Simulation summary

| crystal | symmetry | theory | bulk elastic modulus [GPa] | measured |
|---|---|---|---|---|
| ScTiFeCo | F$\bar{4}$3m, cubic | r²SCAN | 123 | - |
| C$_{26}$H$_{22}$N$_4$O$_6$ | P$\bar{1}$, triclinic | r²SCAN+rVV10 | 17 | - |
| strontianite (SrCO$_3$) | Pnma, orthorhombic | PET-MAD, Reuss's bound at 300 K, on a structure that the potential relaxed and DFT didn't | 59 | bulk modulus 58 GPa (strontianite, diamond-anvil direct volume measurement) |
| Ca$_2$MgRh$_2$Sn$_3$ | Cm, monoclinic | r²SCAN | 70 | - |
| Ti$_6$N | R$\bar{3}$, rhombohedral | r²SCAN | 140 | - |
| Mg$_4$Hf$_4$Cu$_3$AgIn$_4$ | P$\bar{4}$3m, cubic | PET-MAD-S 1.6 (machine-learned potential) | 88 | - |
| Bi$_2$Ge$_3$O$_9$ | P6$_3$/m, hexagonal | r²SCAN+rVV10 | 58 | - |
| RhCu$_3$H | Imma, orthorhombic | r²SCAN | 178 | - |
| CdSbAt | P2$_1$/m, monoclinic | r²SCAN+rVV10 | 15 | - |
| NbRuIr$_2$ | P4/mmm, tetragonal | r²SCAN | 323 | - |
| ErCuAl | P$\bar{6}$2m, hexagonal | r²SCAN | 93 | - |
| V$_3$B | Cmcm, orthorhombic | r²SCAN | 226 | - |
| ZrFe6Ge6 | P6/mmm | r²SCAN | 144 | - |
| FeNiPd4 | Cmmm | r²SCAN | 185 | - |
| Sc$_4$CPS$_2$ | P2/m, monoclinic | r²SCAN | 115 | - |
| LiHC2O2 | P-1 | r²SCAN | 40 | - |